{"formula": "triclinic Cd3Hg5O8", "sg": "#1", "xc": "rev-vdW-DF2", "unit cell volume (16 atoms) [Å³]": 240.0, "volume per atom [Å³]": 15.00}
{"formula": "orthorhombic CaIrCu", "sg": "#74", "xc": "r2SCAN", "unit cell volume [Å³]": 204.8, "number of formula units Z": 4}
{"formula": "rhombohedral MgCu3", "sg": "#166", "xc": "r2SCAN", "unit cell volume (hexagonal axes) [Å³]": 496.1, "number of formula units Z": 9}
{"formula": "monoclinic LaAlPAs", "sg": "#8", "xc": "r2SCAN", "unit cell volume [Å³]": 418.4, "number of formula units Z": 4, "volume per atom [Å³]": 26.15}
{"formula": "monoclinic TiNb3Si8", "sg": "#8", "xc": "MACE-MPA-0 (machine-learned potential)", "unit cell volume [Å³]": 354.5, "number of formula units Z": 2}
{"formula": "Mg3BeB16", "sg": "Pm", "xc": "r²SCAN+rVV10", "unit cell volume [Å³]": 178.2, "number of atoms in the cell": 20, "volume per atom [Å³]": 8.910}
{"formula": "tetragonal lead iron tantalate", "sg": "#123", "xc": "SevenNet-0 (machine-learned potential)", "remark": "not the ground state", "unit cell volume [Å³]": 132.3, "number of atoms in the cell": 10}
{"formula": "orthorhombic carbon disulfide", "sg": "#62", "xc": "PET-MAD-S 1.6+D3(BJ) (machine-learned potential)", "unit cell volume [Å³]": 305.3, "number of formula units Z": 4, "volume per atom [Å³]": 25.44}